Calculated properties

orthorhombic Fe4MnSi3 (Amm2), (011)-oriented surface, outermost layer 2 Si, subsurface 2 Fe and Fe and, on the other side, outermost layer 2 Si, subsurface 2 Fe and 2 Fe | r²SCAN | mean surface energy 2.06 J/m² | mean tensile surface stress averaged over directions 3.4 N/m
In4Bi3 (I-43d) | r2SCAN+rVV10 | lowest plasma frequency of any direction 4.48 eV | highest plasma frequency of any direction 4.48 eV | plasma frequency along a 4.48 eV | plasma frequency along b 4.48 eV | plasma frequency along c 4.48 eV | root-mean-square Fermi velocity 6.60 10⁵ m/s
cubic ZnCa3O (Pm-3m) | r²SCAN | surface energy of the lowest termination of the easiest face 0.68 J/m² | work function of the lowest termination of the easiest face 2.75 eV
rhombohedral Cd4HgTe5 (R3m), temperature: 300, mass of: Hg, mass: 65.4 | Boltzmann equation in r2SCAN+rVV10, with Hg's mass set to 65.4 | mean lattice thermal conductivity at 300 K by the Boltzmann equation in r2SCAN, with one element's mass changed 2.17 W/(m K) | lattice thermal conductivity in its best direction at 300 K by the Boltzmann equation in r2SCAN, with one element's mass changed 2.28 W/(m K) | lattice thermal conductivity in its worst direction at 300 K by the Boltzmann equation in r2SCAN, with one element's mass changed 1.97 W/(m K) | ratio of the best direction's lattice thermal conductivity to the worst's at 300 K by the Boltzmann equation in r2SCAN, with one element's mass changed 1.16 | mean lattice thermal conductivity with one isotope of each element at 300 K by the Boltzmann equation in r2SCAN, with one element's mass changed 2.19 W/(m K) | mean width of the phonons, as a share of their frequency, at 300 K by the Boltzmann equation in r2SCAN, with one element's mass changed 4.13 %